Computed values

[PET-MAD, by classical dynamics] layered antiperovskite Li₇O₂Br₃ in I4/mmm, element: Li, temperature: 600, vacancies: 2: log₁₀ of the lithium self-diffusion coefficient (or its upper limit) from molecular dynamics with a universal machine-learning potential at 600 K with 2% of Li sites vacant = -7.09 cm²/s, log₁₀ Li-ion conductivity (or upper bound) at 600 K with 2% Li vacancies from MD with a universal interatomic potential = -1.73 S/cm, Ea for Li diffusion (2% Li-site vacancies, uMLIP-MD) = 0.30 eV